DFT results

Within r²SCAN, a random solid solution of LaSc0.5Lu0.5O3 (Pnma, #62) is found to have a mixing energy of 7.6 meV/atom, a mixing enthalpy interaction parameter of 0.152 eV per shared site, a D_calc of 7.05 g/cc and a relative excess volume V^E/V_Vegard of 0.1 %. Within r2SCAN+rVV10, a random solid solution of AgAlS0.75Te1.25 (I-42d, #122) is found to have a mixing energy of 36.5 meV/atom, a mixing enthalpy interaction parameter of 0.311 eV per shared site, a D_calc of 5.01 g/cc and a relative excess volume V^E/V_Vegard of -0.5 %. A random solid solution of Y5Si2.25In0.75 (P63/mcm, #193) was studied in r²SCAN, where its mixing energy equals 12.9 meV/atom, its mixing enthalpy interaction parameter equals 0.183 eV per shared site, its D_calc equals 4.76 g/cc and its relative excess volume V^E/V_Vegard equals 0.1 %. Within r²SCAN, a random solid solution of SrCaCuO3 (Immm, #71) is found to have a mixing energy of 14.2 meV/atom, a mixing enthalpy interaction parameter of 0.170 eV per shared site, a net magnetic spin moment μ_spin of 0.00 Bohr magnetons per atom, a D_calc of 4.92 g/cc and a relative excess volume V^E/V_Vegard of 0.2 %. Within r2SCAN+rVV10, a random solid solution of MoTe0.273Se1.727 (R3m, #160) is found to have a mixing energy of 7.7 meV/atom, a mixing enthalpy interaction parameter of 0.098 eV per shared site, a D_calc of 6.89 g/cc and a relative excess volume V^E/V_Vegard of 0.8 %. Within r²SCAN, a random alloy of Ni3Ge0.75Fe0.25 (Pm-3m) is found to have a mixing energy of 17.4 meV/atom, a mixing enthalpy interaction parameter of 0.371 eV per shared site, a net magnetic spin moment μ_spin of 0.42 Bohr magnetons per atom, a D_calc of 9.23 g/cc and a relative excess volume V^E/V_Vegard of 0.2 %. Within r²SCAN, a random alloy of LiNb0.125Ta0.875O3 (R3c) is found to have a mixing energy of 0.6 meV/atom, a mixing enthalpy interaction parameter of 0.025 eV per shared site, a D_calc of 7.10 g/cc and a relative excess volume V^E/V_Vegard of 0.0 %. A random solid solution of Ag0.375Cu0.625AlSe2 (I-42d, #122) was studied in r²SCAN, where its mixing energy equals 8.8 meV/atom, its mixing enthalpy interaction parameter equals 0.151 eV per shared site, its D_calc equals 4.85 g/cc and its relative excess volume V^E/V_Vegard equals -0.1 %.